Computed values

DFT (LDA) predicts that Rb2Ag2SeTe [P-6m2] has a K_0 of 34 GPa.

r2SCAN+rVV10 predicts that Sr2CeS4 [Pbam] has a formation enthalpy of -2.29 eV atom⁻¹.

DFT (r2SCAN) gives CoRh2 [Cm] a K_0 of 242 GPa.

DFT (r2SCAN) gives monoclinic ordered AgGaSe₀.₅S₁.₅ [C2, monoclinic] a stiffness matrix element C11 of 88.7 GPa, a stiffness matrix element C12 of 55.8 GPa, a stiffness matrix element C13 of 49.7 GPa, a stiffness matrix element C22 of 82.6 GPa, a stiffness matrix element C23 of 57.1 GPa and a stiffness matrix element C33 of 93.3 GPa.

r2SCAN+rVV10 predicts that cubic K₃OBr [Pm3̄m, cubic] has a stiffness matrix element C11 of 55.8 GPa, a stiffness matrix element C12 of 8.5 GPa and a stiffness matrix element C44 of 11.2 GPa.

a photodiode's simulation (drift-diffusion, with HSE06's gap and AMSET on r2SCAN's bands) predicts that orthorhombic PbBiO₂Cl [Cmcm, orthorhombic] has a product of 3 dB bandwidth and QE of 0.00 GHz.

r2SCAN+SOC gives orthorhombic SrGa₂Se₂S₂ [Cccm, orthorhombic] a SOC-induced valence-band spin splitting of 0.00 meV, a valence-band spin-splitting coefficient α of 0.00 eV Å, a conduction band spin-splitting energy of 0.00 meV and a spin-splitting coefficient α_CB of 0.00 eV Å.

r2SCAN+rVV10 gives monoclinic CsTi₂Br₉ [P2/c, monoclinic] an electric field gradient V_zz at Cs of 1.38 ×10²¹ V/m², an EFG asymmetry (Cs) of 0.44, a magnitude of the Cs quadrupole coupling constant of 0.115 MHz, a highest zero-field quadrupole resonance frequency of the Cs nuclei of 0.024 MHz, an electric field gradient V_zz at Ti of 1.07 ×10²¹ V/m² and an EFG asymmetry (Ti) of 0.50.

HSE06+SOC predicts that free carriers (electrons) in orthorhombic GaSnO(BO₃) [Pnma, orthorhombic] has a (PF/τ)_max (300 K) of 33 ×10¹⁰ W/(m K² s), a (PF/τ)_max (600 K) of 53 ×10¹⁰ W/(m K² s) and a (PF/τ)_max (900 K) of 67 ×10¹⁰ W/(m K² s).

r2SCAN+rVV10 predicts that a film of monoclinic Li₃TaO₄(001) on defect chalcopyrite ZnIn₂Se₄(100) has a work of separation (WoS) of 0.208 J/m^2, a shortest distance across the interface of 2.74 Å and an interface dipole of 0.377 eV.

r2SCAN+U predicts that monoclinic SrCo₃O(PO₄)₃ [P2₁/m, monoclinic] has a cobalt 3d occupation number per atom of 6.8, a band center ε_3d − E_VBM of occupied Co states of -4.07 eV, a phosphorus 3p occupation number per atom of 1.0, a band center ε_3p − E_VBM of occupied P states of -5.18 eV, an oxygen 2p occupation number per atom of 5.1 and a band center ε_2p − E_VBM of occupied O states of -2.99 eV.

PBEsol+DMFT gives Fe7Al2 [P-3m1] (+1.2% biaxial strain in the (0001) plane) a highest long-lived on-site d-electron moment in the paramagnetic (PM) phase of 2.330 μ_B and a max. d-shell μ_inst of 2.620 μ_B.

HISS+SOC predicts that monoclinic ordered BeZnTe₀.₅S₁.₅ [Pm, monoclinic] has a calculated bandgap energy of 3.04 eV.

DFT (r2SCAN) predicts that Zr4RhPt [Cmmm] has a lightness in the CIE L*a*b* color space of 82, a CIELAB a* of 2, a b* value of 4 and a metric chroma C*_ab of 4.

HSE06+SOC predicts that free carriers (electrons) in orthorhombic Ba₅ZrN₄F₂ [Amm2, orthorhombic] has an absolute Seebeck coefficient S(T = 900 K) at doping level N = 1e+18 cm⁻³ of -576 μV/K, an absolute Seebeck coefficient S(T = 900 K) at doping level N = 1e+19 cm⁻³ of -378 μV/K, an absolute Seebeck coefficient S(T = 900 K) at doping level N = 1e+20 cm⁻³ of -192 μV/K and an absolute Seebeck coefficient S(T = 900 K) at doping level N = 1e+21 cm⁻³ of -59 μV/K.

DFT (PBEsol) gives the (100) surface of magnesiochromite (MgCr₂O₄) (remark: may be polar) a specific surface energy of 1.74 J/m^2.

PBEsol+DMFT predicts that the tetragonal ScMnSi(001) surface [P4/nmm, tetragonal] (slab thickness = 13.3 Å) has a highest long-lived on-site d-electron moment in the paramagnetic (PM) phase of 1.869 μ_B and a max. d-shell μ_inst of 2.551 μ_B.

vdW-DF3-opt2 predicts that MnTa7Nb8S8 [P4mm] has a cell volume per atom of 16.6 A^3/atom.

DFT (r2SCAN) gives Ca3Cd8 [Immm] an average energy of a set of vacancies of 0.94 eV.

hybrid DFT (HSE06) predicts that tetragonal Rb₂MnH₅ [P4/mmm, tetragonal] has a calculated bandgap energy of 1.67 eV.

DFT (r2SCAN) predicts that Si₀.₈₃₃C₀.₀₇₇N₀.₀₉:H glass (22 at.% H, 2.010 g/cm3) (remark: a learned potential made the glass) has an ε(0) of 12.821.

DFT (r2SCAN) predicts that trigonal SrZrTeO₆ [P3̄1c, trigonal] has a Pugh ratio (K/G) of 2.13, a v_l of 5.56 km s⁻¹, a sound velocity v_T (shear mode) of 2.99 km s⁻¹, a mean sound velocity v_m of 3.34 km s⁻¹, a Debye characteristic temperature of 404 K and a lower limit of lattice thermal conductivity of 1.1 W m-1 K-1.

DFT (r2SCAN) predicts that tetragonal KReO₄ [I4₁/a, tetragonal] has a mean Bader atomic volume of potassium of 19.5 Å3, a mean Bader atomic volume of rhenium of 11.1 Å3 and a mean Bader atomic volume of oxygen of 17.7 Å3.

DFT (r2SCAN) predicts that tetragonal Y₂AuGa [P4/mmm, tetragonal] has a cell volume per atom of 23.0 A^3/atom.